Computed values

1. CsAu3Si2 [Pmmn, No. 59]: r²SCAN unit cell volume 284.4 Å³, number of formula units Z 2
2. Ge2SnSiO8 [P1, No. 1]: MACE-MPA-0 (machine-learned potential) unit-cell volume 217.1 Å³, number of formula units Z 1, volume per atom 18.09 Å³
3. α-quartz GeO2 [P3221]: SevenNet-l3i5+D3(BJ) (machine-learned potential) unit-cell volume 123.9 Å³, number of atoms in the cell 9
4. AgAlGeSe2S2 [C2, No. 5]: DFT-LDA unit cell volume 308.3 Å³, number of atoms in the cell 14, volume per atom 22.02 Å³
5. Ti3N2O3 [Cmcm]: Hartree-Fock+SOC volume of the conventional unit cell 366.3 Å³, number of formula units Z 4, volume per atom 11.45 Å³
6. β-LiAl [Fd-3m]: optB86b-vdW unit cell volume (Z = 8) 256.8 Å³, volume per atom 16.05 Å³
7. NH3BH3 [Pmn21]: GGA-PBE unit cell volume (Z = 2) 146.1 Å³, volume per atom 9.130 Å³
8. Mn3Pd5Sn2 [R-3m, No. 166]: GGA-PBE unit cell volume (hexagonal axes, Z = 6) 979.2 Å³, volume per atom 16.32 Å³
9. Na3Ba2CaSb2Bi [Amm2, No. 38]: HSE unit-cell volume (Z = 2) 605.0 Å³, volume per atom 33.61 Å³
10. Ti4WCo [Cmmm, No. 65]: r²SCAN volume of the unit cell 183.7 Å³, number of atoms in the cell 12
11. Ti2CSe [R3m, No. 160]: r²SCAN unit cell volume (hexagonal axes) 160.9 Å³, number of atoms in the cell 12, volume per atom 13.41 Å³
12. CsCeTa2O7 [P4/mmm, No. 123]: r2SCAN+U unit-cell volume (11 atoms) 172.5 Å³, volume per atom 15.68 Å³